Simulation summary

According to DFT-r2SCAN, intermetallic MgZnAl [P-62m] has a plasma frequency of 6.76 eV, a vF,rms of 9.90 ×10⁵ m/s, a ρλ of 11.2 ×10⁻¹⁶ Ω m², a minimum plasma energy ħω_p of 6.59 eV, a largest intraband plasma frequency of 7.09 eV and a ρλ along the most favorable axis of 10.9 ×10⁻¹⁶ Ω m².

According to SevenNet-0 (machine-learned potential), HfMoSi2C4 [P3m1] has a lowest zone-centre optic mode frequency (negative when imaginary) of 52.43 cm⁻¹.

According to DFT-r2SCAN, intermetallic Ti2Ru3Al [P4/mmm] (remark: metallic, and in good metals electrons carry most of the heat) has an electronic contribution to the thermal conductivity (WF law, PBEsol, 300 K) of 75 W/mK, a B/G of 2.03, a vl of 6.70 km/s, a transverse speed of sound of 3.65 km/s, a vm of 4.07 km/s, a Debye temp. of 503 K and a minimum lattice contribution to the thermal conductivity of 1.3 W/mK.

At the DFT-r2SCAN level, intermetallic Sc4TaRh5 [P4/mmm] shows a hyperbolic window width of 0.00 eV and an interband ε2 averaged over 800–2500 nm of 39.

At the DFT-r2SCAN level, CaYIn2 [P4/mmm] shows a main component Vzz of the EFG tensor at Ca of -0.37 ×10²¹ V/m², an EFG asymmetry (Ca) of 0.00, a size of the Ca NMR quadrupolar coupling CQ of 0.361 MHz, a highest nuclear quadrupole resonance frequency of calcium of 0.077 MHz, a main component Vzz of the EFG tensor at Y of 2.64 ×10²¹ V/m² and an EFG asymmetry (Y) of 0.00.

According to DFT-r2SCAN, intermetallic CoIr [C2/m] has a Co-3d N(EF) per eV per Co atom of 1.17 and an Ir-5d N(EF) per eV per Ir atom of 0.71.

At the DFT-HSE06 level, Mg2NCl [R-3m] (remark: doubtful: it includes the strain energy of another functional's geometry) shows a formation energy of -1.25 eV/atom.

At the r²SCAN shifted to the HSE06 gap level, the calcium titanium fluoride CaTiF6 [Fm-3m] shows a direct absorption onset at α = 10 μm⁻¹ of 7.60 eV, a linear absorption coefficient (direct transitions, 589 nm) of 0.00 per μm and a η_max of an ideal 0.5 μm thick solar cell (direct transitions only) of 0.0 %.

According to CCSD(T) embedded in RPA+, interstitial lithium (Li_i) diffusion in tetragonal SrTiO3 (1+ charge state) (remark: this method missed its lab check) has a migration energy barrier for 3D percolation of 0.80 eV.

According to DFT-HSE06, Sr3Cu2Ge3 [Cmcm] has a calculated Eg of 0.00 eV.

At the r²SCAN+rVV10 level, Na(110) on Co2Si-type Ni2Si(101) shows an ideal work of separation (W_sep) of 1.61 J/m^2, a work of adhesion Wad (at most 2γ_metal) of 0.53 J/m^2, an angle of contact of 0 degrees and a film–substrate separation of 1.97 Å.

According to r²SCAN+rVV10, the calcium indium neptunium chloride CaInNpCl6 [P-31c] has a magnitude of ms(Np) with SOC of 3.55 μ_B and a net spin moment μS from a spin-orbit calculation of 3.87 μB per formula unit.